First-principles data

Pb2CdSnTe4 in R-3m; SevenNet-l3i5 (machine-learned potential); volume of the unit cell (hexagonal axes, Z = 3) 792.6 Å³
Bi2SSe2 in C2/m; rVV10; volume of the unit cell (10 atoms) 288.5 Å³
MnZn2P2 in P-4m2; r2SCAN+rVV10; volume of the unit cell (5 atoms) 87.60 Å³
Ni3Sn in P63/mmc; OFR2; volume of the unit cell (Z = 2) 99.43 Å³; volume per atom 12.43 Å³
zircon-type terbium chromate(V); r2SCAN; volume of the unit cell (24 atoms) 318.7 Å³
MgPbS2 in C2/m; r2SCAN; volume of the unit cell 530.8 Å³; number of atoms in the cell 24; volume per atom 22.12 Å³
CuAs2Cl in P21/m; r2SCAN; volume of the unit cell (Z = 2) 181.2 Å³; volume per atom 22.65 Å³
AgAl in P-6m2; BLYP; volume of the unit cell 36.53 Å³; number of atoms in the cell 2
K2ZrRuO6 in Fm-3m; TPSS; volume of the unit cell 522.4 Å³; number of atoms in the cell 40
fcc Ir in Fm-3m; WC; volume of the unit cell 56.71 Å³; number of atoms in the cell 4
HfNbF6 in Fm-3m; LDA (remark: doubtful: a missing or small moment may come from starting with too little spin, or none); volume of the unit cell (Z = 4) 543.0 Å³
W4S2Te3Se3 in Pm; r2SCAN+rVV10; volume of the unit cell 261.1 Å³; number of formula units Z 1
AgAu5TaNbS8 in P-4m2; PBEsol; volume of the unit cell 404.2 Å³; number of atoms in the cell 16
ordered BeMgS0.5Te1.5 in P-4m2; PBEsol; volume of the unit cell 198.5 Å³; number of atoms in the cell 8
TlAlO2 in Ima2; MACE-MPA-0 (machine-learned potential); volume of the unit cell (16 atoms) 251.8 Å³
rock-salt LaAs in Fm-3m; PBE; volume of the unit cell 237.5 Å³; number of formula units Z 4
FeCo5Ga2 in P4/mmm; r2SCAN; volume of the unit cell (Z = 1) 92.00 Å³
NaNS2 in Imm2; PBE; volume of the unit cell 201.4 Å³; number of formula units Z 2; volume per atom 25.17 Å³
manganese sulfide in R-3m; MACE-MPA-0 (machine-learned potential); volume of the unit cell (hexagonal axes, 6 atoms) 100.5 Å³; volume per atom 16.75 Å³
Sc6TeS12 in R-3; SevenNet-0 (machine-learned potential); volume of the unit cell (hexagonal axes, Z = 3) 1202 Å³
Na2P in C2/m; r2SCAN; volume of the unit cell 265.4 Å³; number of atoms in the cell 12
Ba2CdS3 in Pnma; PBEsol; volume of the unit cell (24 atoms) 654.5 Å³
KNaS in Pnma; HSE06; volume of the unit cell (Z = 4) 420.2 Å³
Ag4SnSb in P4/mmm; r2SCAN; volume of the unit cell (Z = 1) 122.4 Å³
Na2Ti2As2O in I4/mmm; revPBE+D3; volume of the unit cell 238.1 Å³; number of atoms in the cell 14
Cs2RbNi2F7 in I4/mmm; PBE+U; volume of the unit cell 409.2 Å³; number of formula units Z 2
SrMnOS in Cmc21; r2SCAN; volume of the unit cell 322.1 Å³; number of formula units Z 4
Ca3Mg2 in P4/mbm; SevenNet-l3i5 (machine-learned potential) (remark: doubtful: it relaxed to a cell whose proportions differ from the given one's by over 8%); volume of the unit cell (10 atoms) 346.3 Å³
GaZr2AsTeS in P-4m2; r2SCAN; volume of the unit cell (12 atoms) 251.9 Å³
SnO2 in P42/nmc; SevenNet-0 (machine-learned potential); volume of the unit cell 72.02 Å³; number of atoms in the cell 6
NaTlW2O8 in P2/c; r2SCAN; volume of the unit cell (Z = 2) 305.5 Å³; volume per atom 12.73 Å³
CsBiTe4 in P4/nbm; r2SCAN+rVV10; volume of the unit cell 460.1 Å³; number of atoms in the cell 12